Calculations on chalcopyrite zinc silicon arsenide [I-42d] with revPBE+D3 yield a volume of the unit cell of 334.9 Å³ and a number of formula units Z of 4.
With r2SCAN+SOC, we obtain for monoclinic W2AlC [Cm] a volume of the unit cell (8 atoms) of 104.3 Å³.
Calculations on tetragonal KMn4Ir2As2 [P4/mmm] with DFT (r2SCAN) yield a volume of the unit cell (9 atoms) of 166.0 Å³.
Calculations on tetragonal LuCuThS4 [P4122] with DFT (r2SCAN) yield a volume of the unit cell (28 atoms) of 665.3 Å³ and a volume per atom of 23.76 Å³.
Calculations on monoclinic Cu10AgAu [C2/m] with N12 yield a volume of the unit cell (Z = 2) of 302.2 Å³.
Calculations on Cd5TeSe4 [Imm2] with r2SCAN+rVV10 yield a volume of the unit cell of 590.6 Å³ and a number of formula units Z of 2.
Calculations on half-Heusler UPtSn with DFT (r2SCAN) yield a volume of the unit cell of 296.0 Å³ and a number of formula units Z of 4.
With DFT (r2SCAN), we obtain for tetragonal Co4InSn6 [I-42m] a volume of the unit cell (Z = 2) of 411.8 Å³.
Calculations on α-PbO2-type silica with DFT (PBEsol) yield a volume of the unit cell of 92.59 Å³ and a number of atoms in the cell of 12.
Calculations on orthorhombic Ag3SnGe3SiP6 [I222] with r2SCAN+rVV10 yield a volume of the unit cell (56 atoms) of 1125 Å³.
With rev-vdW-DF2, we obtain for orthorhombic Ag8BrCl [Amm2] a volume of the unit cell of 403.4 Å³, a number of formula units Z of 2 and a volume per atom of 20.17 Å³.
Calculations on PbAlBHfSe6 [R3] with hybrid DFT (HSE06) yield a volume of the unit cell (hexagonal axes, 30 atoms) of 789.1 Å³.
With EAM (force field), we obtain for rhombohedral AuAg3 [R-3m] a volume of the unit cell (hexagonal axes) of 203.2 Å³, a number of formula units Z of 3 and a volume per atom of 16.93 Å³.
Calculations on orthorhombic BaMgTaN3 [Cmcm] with DFT (r2SCAN) yield a volume of the unit cell (24 atoms) of 358.1 Å³.
Calculations on tetragonal Ta4Fe2NiPtSn4 [I-4] with AM05 yield a volume of the unit cell (24 atoms) of 428.5 Å³.
Calculations on orthorhombic Rh2AuZn3 [Cmmm] with hybrid DFT (HSE06) yield a volume of the unit cell of 168.9 Å³, a number of atoms in the cell of 12 and a volume per atom of 14.07 Å³.
With PET-OMat-S+D3(BJ) (machine-learned potential), we obtain for monoclinic ordered BiSbS1.5Te1.5 [Cm] a volume of the unit cell of 572.1 Å³, a number of atoms in the cell of 20 and a volume per atom of 28.60 Å³.
With DFT (r2SCAN), we obtain for LiZrRuAs [F-43m] a volume of the unit cell (Z = 4) of 238.7 Å³.
Calculations on trigonal ZrSiC2 [P3m1] with PET-OMat-S (machine-learned potential) yield a volume of the unit cell (16 atoms) of 215.8 Å³ and a volume per atom of 13.49 Å³.
With DFT (PBEsol), we obtain for tetragonal ZrCuSi2 [P4/nmm] a volume of the unit cell of 121.1 Å³ and a number of formula units Z of 2.
With r2SCAN0, we obtain for antifluorite Rb2S [Fm-3m] a volume of the unit cell (Z = 4) of 464.9 Å³.
Calculations on monoclinic ordered Mg0.5Zn0.5Te [Pm] with DFT (PBE) yield a volume of the unit cell of 127.3 Å³ and a number of atoms in the cell of 4.
Calculations on rhombohedral SrHf(BO3)2 [R-3] with DFT (r2SCAN) yield a volume of the unit cell (hexagonal axes) of 364.2 Å³ and a number of atoms in the cell of 30.
With r2SCAN+U+rVV10, we obtain for monoclinic NaTi2BrCl8 [P21] a volume of the unit cell (Z = 2) of 610.6 Å³.
Calculations on Sc3CNCl2 [P3m1] with r2SCAN+rVV10 yield a volume of the unit cell (Z = 1) of 111.6 Å³.
Calculations on orthorhombic Sc2Si3 [Imm2] with DFT (r2SCAN) yield a volume of the unit cell (10 atoms) of 181.8 Å³.
With DFT (PBEsol), we obtain for rhombohedral SrAl2HfO6 [R32] a volume of the unit cell (hexagonal axes) of 306.4 Å³ and a number of formula units Z of 3.
With DFT (PBE), we obtain for orthorhombic W3CoB3 [Cmcm] a volume of the unit cell of 290.6 Å³, a number of formula units Z of 4 and a volume per atom of 10.38 Å³.
Calculations on orthorhombic Ti2AgAl3 [Cmmm] with TM yield a volume of the unit cell of 190.2 Å³ and a number of atoms in the cell of 12.
With rigid-ion Morse (force field), we obtain for rhombohedral ordered Ba0.5Sr0.5ZrO3 [R3m] (remark: doubtful) a volume of the unit cell (hexagonal axes, 30 atoms) of 437.5 Å³.
With DFT (PBE), we obtain for cubic arsenic [Pm-3m] a volume of the unit cell (1 atom) of 20.42 Å³.
Calculations on SrLaZn2 [P4/mmm] with DFT (r2SCAN) yield a volume of the unit cell of 110.7 Å³ and a number of formula units Z of 1.